Simulation summary

According to r²SCAN+rVV10, the YF$_{3}$(010)/δ-NbN(100) interface (remark: an idealized interface; this method failed its lab check) has an inverse interface capacitance (electronic and ionic response) of -0.5 m²/F and a static EOT adder with relaxed ions of -0.2 Å.